GaAgMg4 [C2/m] by r²SCAN -> energy above the convex hull 50 meV/atom, E_coh 2.20 eV/atom, DOS(EF) 0.32 per eV per atom, band-structure Sommerfeld coefficient γ_band 4.56 mJ/(mol K²), density 3.84 g/cc
BaGaP2O8 [P-3] by r²SCAN -> energy above the convex hull 84 meV/atom, E_coh 5.32 eV/atom, DOS(EF) 0.42 per eV per atom, band-structure Sommerfeld coefficient γ_band 12.0 mJ/(mol K²), density 4.15 g/cc
Pt6PdRh [P4/mmm] by r²SCAN -> energy above the convex hull 0.0 meV/atom, E_coh 5.49 eV/atom, DOS(EF) 1.17 per eV per atom, band-structure Sommerfeld coefficient γ_band 22.00 mJ/(mol K²), density 18.96 g/cc, SOC-corrected formation energy -0.032 eV/atom
BaMg6Sn6 [Immm] by r²SCAN -> energy above the convex hull 138 meV/atom, E_coh 2.66 eV/atom, DOS(EF) 0.45 per eV per atom, band-structure Sommerfeld coefficient γ_band 13.9 mJ/(mol K²), density 4.94 g/cc, SOC-corrected formation energy -0.208 eV/atom
Pd4MnBa2As3 [P-4m2] by r²SCAN -> energy above the convex hull 92 meV/atom, E_coh 4.00 eV/atom, DOS(EF) 0.50 per eV per atom, band-structure Sommerfeld coefficient γ_band 11.8 mJ/(mol K²), density 7.73 g/cc
Nb3Cu2Se6 [Cmc2_1] by r²SCAN -> energy above the convex hull 4 meV/atom, E_coh 4.67 eV/atom, DOS(EF) 0.32 per eV per atom, band-structure Sommerfeld coefficient γ_band 8.4 mJ/(mol K²), density 6.65 g/cc
InZnAg2Ca [Imm2] by r²SCAN -> energy above the convex hull 68 meV/atom, E_coh 2.58 eV/atom, DOS(EF) 0.39 per eV per atom, band-structure Sommerfeld coefficient γ_band 4.65 mJ/(mol K²), density 6.65 g/cc
Mg2Rh4Zn2B [I4/mmm] by r²SCAN -> energy above the convex hull 74 meV/atom, E_coh 4.29 eV/atom, DOS(EF) 0.28 per eV per atom, band-structure Sommerfeld coefficient γ_band 6.03 mJ/(mol K²), density 8.14 g/cc
Ru2SrGe3 [Cmcm] by r²SCAN -> energy above the convex hull 108 meV/atom, E_coh 4.72 eV/atom, DOS(EF) 0.42 per eV per atom, band-structure Sommerfeld coefficient γ_band 5.94 mJ/(mol K²), density 7.61 g/cc
NiCu2Au8 [C2/m] by r²SCAN -> energy above the convex hull 44 meV/atom, E_coh 3.60 eV/atom, DOS(EF) 0.37 per eV per atom, band-structure Sommerfeld coefficient γ_band 9.5 mJ/(mol K²), density 16.74 g/cc, SOC-corrected formation energy 0.008 eV/atom
AuAgCaBa [Amm2] by r²SCAN -> energy above the convex hull 53 meV/atom, E_coh 3.12 eV/atom, DOS(EF) 0.66 per eV per atom, band-structure Sommerfeld coefficient γ_band 6.24 mJ/(mol K²), density 6.56 g/cc, SOC-corrected formation energy -0.515 eV/atom
Au6ZnIn [P4/mmm] by r²SCAN -> energy above the convex hull 32 meV/atom, E_coh 3.16 eV/atom, DOS(EF) 0.32 per eV per atom, band-structure Sommerfeld coefficient γ_band 6.08 mJ/(mol K²), density 16.11 g/cc, SOC-corrected formation energy -0.117 eV/atom
PdSe2 [C2/m] by r²SCAN -> energy above the convex hull 44 meV/atom, E_coh 3.33 eV/atom, DOS(EF) 0.47 per eV per atom, band-structure Sommerfeld coefficient γ_band 3.33 mJ/(mol K²), density 7.10 g/cc; vs experimental value: PdSe2 (distorted pyrite-type orthorhombic, Pbca): density = 6.77 g/cm³
Al4Au4Pd3 [Immm] by r²SCAN -> energy above the convex hull 68 meV/atom, E_coh 4.20 eV/atom, DOS(EF) 0.25 per eV per atom, band-structure Sommerfeld coefficient γ_band 6.6 mJ/(mol K²), density 11.55 g/cc, SOC-corrected formation energy -0.540 eV/atom
Rh2CuZn6 [C2/m] by r²SCAN -> energy above the convex hull 95 meV/atom, E_coh 2.88 eV/atom, DOS(EF) 0.32 per eV per atom, band-structure Sommerfeld coefficient γ_band 6.93 mJ/(mol K²), density 9.08 g/cc
L21 AlHfCo2 by r²SCAN -> energy above the convex hull 0.0 meV/atom, E_coh 5.41 eV/atom, DOS(EF) 0.23 per eV per atom, band-structure Sommerfeld coefficient γ_band 2.16 mJ/(mol K²), density 9.80 g/cc, SOC-corrected formation energy -0.558 eV/atom
MnZr3 [Cmcm] by r²SCAN -> energy above the convex hull 78 meV/atom, E_coh 5.06 eV/atom, DOS(EF) 1.08 per eV per atom, band-structure Sommerfeld coefficient γ_band 10.20 mJ/(mol K²), density 6.40 g/cc
Ni2La3P2N3 [I4/mmm] by r²SCAN -> energy above the convex hull 0.0 meV/atom, E_coh 5.58 eV/atom, DOS(EF) 0.35 per eV per atom, band-structure Sommerfeld coefficient γ_band 8.1 mJ/(mol K²), density 6.85 g/cc
SnSc4SbN [Cmcm] by r²SCAN -> energy above the convex hull 33 meV/atom, E_coh 5.04 eV/atom, DOS(EF) 0.46 per eV per atom, band-structure Sommerfeld coefficient γ_band 7.63 mJ/(mol K²), density 5.08 g/cc, SOC-corrected formation energy -1.222 eV/atom
Cu2SrSbAs [P4/nmm] by r²SCAN -> energy above the convex hull 12 meV/atom, E_coh 3.55 eV/atom, DOS(EF) 0.35 per eV per atom, band-structure Sommerfeld coefficient γ_band 4.15 mJ/(mol K²), density 6.65 g/cc, SOC-corrected formation energy -0.554 eV/atom
InTi6Si [P-6m2] by r²SCAN -> energy above the convex hull 69 meV/atom, E_coh 4.69 eV/atom, DOS(EF) 0.64 per eV per atom, band-structure Sommerfeld coefficient γ_band 12.08 mJ/(mol K²), density 5.34 g/cc
Na5Cd3F12 [P-62m] by r²SCAN -> energy above the convex hull 43 meV/atom, E_coh 3.51 eV/atom, DOS(EF) 0.50 per eV per atom, band-structure Sommerfeld coefficient γ_band 23.4 mJ/(mol K²), density 4.18 g/cc
Pt15Pd4Ir [P4/mmm] by r²SCAN -> energy above the convex hull 16 meV/atom, E_coh 5.44 eV/atom, DOS(EF) 1.64 per eV per atom, band-structure Sommerfeld coefficient γ_band 77.4 mJ/(mol K²), density 19.44 g/cc, SOC-corrected formation energy -0.013 eV/atom
AlRh4Si3 [R3] by r²SCAN -> energy above the convex hull 55 meV/atom, E_coh 5.79 eV/atom, DOS(EF) 0.60 per eV per atom, band-structure Sommerfeld coefficient γ_band 11.28 mJ/(mol K²), density 8.30 g/cc
Au3Nb12Ta [Pmmm] by r²SCAN -> energy above the convex hull 0.0 meV/atom, E_coh 6.08 eV/atom, DOS(EF) 1.06 per eV per atom, band-structure Sommerfeld coefficient γ_band 40.0 mJ/(mol K²), density 10.93 g/cc, SOC-corrected formation energy -0.148 eV/atom
Sc2RhIr [Fm-3m] by r²SCAN -> energy above the convex hull 0.0 meV/atom, E_coh 6.27 eV/atom, DOS(EF) 0.27 per eV per atom, band-structure Sommerfeld coefficient γ_band 2.52 mJ/(mol K²), density 9.66 g/cc, SOC-corrected formation energy -1.101 eV/atom
RhNi4Ca2Ge3 [P-4m2] by r²SCAN -> energy above the convex hull 89 meV/atom, E_coh 4.44 eV/atom, DOS(EF) 0.80 per eV per atom, band-structure Sommerfeld coefficient γ_band 18.9 mJ/(mol K²), density 6.62 g/cc
AlCu6Si [Pmm2] by r²SCAN -> energy above the convex hull 12 meV/atom, E_coh 4.08 eV/atom, DOS(EF) 0.27 per eV per atom, band-structure Sommerfeld coefficient γ_band 5.20 mJ/(mol K²), density 7.66 g/cc
Nb3In [P4/mmm] by r²SCAN -> energy above the convex hull 25 meV/atom, E_coh 5.48 eV/atom, DOS(EF) 0.58 per eV per atom, band-structure Sommerfeld coefficient γ_band 5.44 mJ/(mol K²), density 8.76 g/cc
Nb4WMo3 [P4/mmm] by r²SCAN -> energy above the convex hull 9 meV/atom, E_coh 6.43 eV/atom, DOS(EF) 0.56 per eV per atom, band-structure Sommerfeld coefficient γ_band 10.56 mJ/(mol K²), density 10.47 g/cc, SOC-corrected formation energy -0.103 eV/atom
HfAsSe [Immm] by r²SCAN -> energy above the convex hull 9 meV/atom, E_coh 5.11 eV/atom, DOS(EF) 0.14 per eV per atom, band-structure Sommerfeld coefficient γ_band 0.96 mJ/(mol K²), density 9.12 g/cc, SOC-corrected formation energy -1.188 eV/atom
Ir2LaBa3O9 [P6_3/mmc] by r²SCAN -> energy above the convex hull 0.0 meV/atom, E_coh 5.63 eV/atom, DOS(EF) 0.31 per eV per atom, band-structure Sommerfeld coefficient γ_band 10.9 mJ/(mol K²), density 7.75 g/cc, SOC-corrected formation energy -2.319 eV/atom